First-principles data

orthorhombic CdLaRbSe3 [Cmcm, No. 63] by r2SCAN+rVV10 → unit-cell volume 759.6 Å³, number of atoms in the cell 24
monoclinic Ge2InNaSn3 [C2, No. 5] by DFT (r2SCAN) → unit-cell volume (14 atoms) 413.6 Å³
B3N2As [R32] by DFT (LDA) → unit-cell volume (hexagonal axes) 457.0 Å³, number of atoms in the cell 36, volume per atom 12.69 Å³
monoclinic Al2CuNi [Cm, No. 8] by DFT-PBEsol → unit-cell volume (Z = 2) 99.39 Å³
trigonal Br9Cs3Sb2 [P-3m1, No. 164] by vdW-DF3-opt2 → unit-cell volume (14 atoms) 509.9 Å³
CsCl-type AlRh by vdW-DF-cx → unit-cell volume (Z = 1) 26.73 Å³
rhombohedral MnMo4 [R-3m, No. 166] by DFT (r2SCAN) (remark: not the ground state) → unit-cell volume (hexagonal axes) 229.1 Å³, number of atoms in the cell 15
monoclinic C4TaV5 [C2/m, No. 12] by DFT (r2SCAN) → unit-cell volume (Z = 2) 216.2 Å³, volume per atom 10.81 Å³
rhombohedral Ge2SeTe [R3m, No. 160] by HSEsol → unit-cell volume (hexagonal axes) 310.7 Å³, number of formula units Z 3
TiNbSi4 [F222] by DFT-PBE → unit-cell volume (Z = 4) 346.8 Å³
monoclinic CoCuF6Na2 [P21/c, No. 14] by DFT (r2SCAN) → unit-cell volume (Z = 2) 230.2 Å³
trigonal MoSSeTe2W [P3m1, No. 156] by rev-vdW-DF2 → unit-cell volume 132.0 Å³, number of atoms in the cell 6
orthorhombic HfPd4Pt3 [Immm, No. 71] by DFT-PBEsol → unit-cell volume 243.5 Å³, number of formula units Z 2
monoclinic Cd3HgTe4 [Cm, No. 8] by DFT-PBEsol → unit-cell volume 549.4 Å³, number of formula units Z 2
hexagonal SrZn2 [P-62m, No. 189] by DFT (r2SCAN) → unit-cell volume 215.7 Å³, number of formula units Z 3, volume per atom 23.97 Å³
B1 AsY by rSCAN → unit-cell volume 196.7 Å³, number of formula units Z 4, volume per atom 24.59 Å³